DFT results

According to r²SCAN, YbNiRhAs2 in P4/nmm has a bulk modulus of 133 GPa.

At the r²SCAN level, Mn3Cu4Ge2 in P-62m shows an electrons per atom (filled shells, Mn 3d) of 5.7, a band centre from the Fermi level (filled shells, Mn 3d) of -3.04 eV, an electrons per atom (filled shells, Cu 3d) of 9.7, a band centre from the Fermi level (filled shells, Cu 3d) of -3.29 eV, an electrons per atom (filled shells, Ge 4s) of 1.5 and a band centre from the Fermi level (filled shells, Ge 4s) of -9.45 eV.

At the r²SCAN level, ordered Mn₂Ga₀.₅Al₂.₅ in C2/m, #12 shows a mean Bader basin volume (Mn) of 15.6 Å³, a mean Bader basin volume (Ga) of 17.1 Å³ and a mean Bader basin volume (Al) of 14.3 Å³.

At the r²SCAN level, Ca3LaTl4 in R-3m shows an interband ε2 (3 eV) of 7.4 and an interband ε2 (5 eV) of 6.5.

According to r²SCAN, LaZn₃Ga₄ in P4/mmm, #123 has a states at the Fermi level of 0.18 per eV per atom.

At the r²SCAN level, FeGa₈Sn₇F₄₀ in C2, #5 (remark: the magnetic order is undecided) shows a magnetic moment of 0.07 μB/atom.

According to r²SCAN, MgNiAs in R3̄m, #166 has an electrons per atom (filled shells, Ni 3d) of 9.0, a band centre from the Fermi level (filled shells, Ni 3d) of -2.06 eV, an electrons per atom (filled shells, As 4s) of 1.7, a band centre from the Fermi level (filled shells, As 4s) of -11.83 eV, an electrons per atom (filled shells, As 4p) of 4.5 and a band centre from the Fermi level (filled shells, As 4p) of -3.91 eV.

According to r²SCAN, Sr₂La₄Sn₃O₂ in I4/mmm, #139 has a mean Bader basin volume (Sr) of 22.7 Å³, a mean Bader basin volume (La) of 23.9 Å³, a mean Bader basin volume (Sn) of 52.4 Å³ and a mean Bader basin volume (O) of 16.2 Å³.